| crystal | symmetry | functional | result |
|---|---|---|---|
| Y₂NiIn₈ | No. 123 | r²SCAN | resistivity at 300 K of a square wire 8 nm wide in r2SCAN, with any correction for spin-orbit coupling 28.4 μΩ cm; Drude lifetime of the electrons at 300 K in r2SCAN, with any correction for spin-orbit coupling 11.5 fs; phonon-limited resistivity at 77 K by Ziman's formula in r2SCAN, with any correction for spin-orbit coupling 3.41 μΩ cm; plasma energy in r2SCAN, with any correction for spin-orbit coupling 4.93 eV; rise of the phonon-limited resistivity with temperature at 300 K in r2SCAN, with any correction for spin-orbit coupling 0.348 % per K; ratio of the highest to the lowest resistivity by direction in r2SCAN, with any correction for spin-orbit coupling 2.27 |
| Cu₃AlSe₄ | No. 121 | r²SCAN | resistivity at 300 K of a square wire 8 nm wide in r2SCAN, with any correction for spin-orbit coupling 62.2 μΩ cm; Drude lifetime of the electrons at 300 K 11.5 fs; phonon-limited resistivity at 77 K by Ziman's formula in r2SCAN, with any correction for spin-orbit coupling 6.90 μΩ cm; plasma energy in r2SCAN 3.36 eV; rise of the phonon-limited resistivity with temperature at 300 K in r2SCAN, with any correction for spin-orbit coupling 0.357 % per K; ratio of the highest to the lowest resistivity by direction in r2SCAN, with any correction for spin-orbit coupling 1.02 |